Simulation summary

[r2SCAN meta-GGA] omeiite (OsAs2) (Pnnm, orthorhombic): frequency of the strongest IR mode = 180 cm⁻¹, highest infrared intensity among the vibrational modes = 557 km/mol, total infrared intensity = 1448 km/mol, highest polar LO phonon frequency = 288 cm⁻¹
[r2SCAN+rVV10 with HSE06 band edges] AgCd2InS4 (I-42m, tetragonal), nitrogen substituting for sulfur: no-phonon line energy for electron trapping by the defect in charge state 0 = 1.07 eV, Franck–Condon relaxation energy on electron trapping by the 0 charge state = 0.22 eV, mean phonon energy of the q → q − 1 electron-capture transition with q = 0 = 31 meV, S (Huang–Rhys, lower bound) for e⁻ capture at q = 0 = 7.0, configuration-coordinate crossing-point barrier for electron capture by the 0 charge state = 0.84 eV, PL band maximum ħω_max for radiative capture of a CBM electron in charge state 0 = 0.86 eV
[HSE06 hybrid DFT] Cu6AlO8Cl (R-3m, rhombohedral): theoretical energy gap for one spin direction = 2.99 eV
[r2SCAN meta-GGA] LaYO3 (P21/m, monoclinic), at 300 K: upper cut-off frequency enclosing 50% of the integrated spectral thermal conductivity κ(ω) for 100 nm grains = 72 cm⁻¹, upper cut-off frequency enclosing 90% of the integrated spectral thermal conductivity κ(ω) for 100 nm grains = 270 cm⁻¹
[r2SCAN meta-GGA] β-Zn3(BO3)(PO4): theoretical lowest direct bandgap = 3.92 eV
[r2SCAN+rVV10] RuI2Br (Amm2, orthorhombic): ⟨q_Bader⟩(Ru) = 0.58 e, ⟨q_Bader⟩(I) = -0.13 e, ⟨q_Bader⟩(Br) = -0.31 e
[r2SCAN meta-GGA] Nb2V3As2 (C2/m, monoclinic): ⟨q_Bader⟩(Nb) = 0.59 e, ⟨q_Bader⟩(V) = 0.59 e, ⟨q_Bader⟩(As) = -1.47 e
[DD-RSH-CAM] Au2(SeO3)2(SeO4) (Cmc21, orthorhombic), fluorine substituting for oxygen, site 4a at 0 0.29 0.81: (0/+1) level relative to the valence band maximum = 2.82 eV, donor ionization energy (0/+1) = 1.17 eV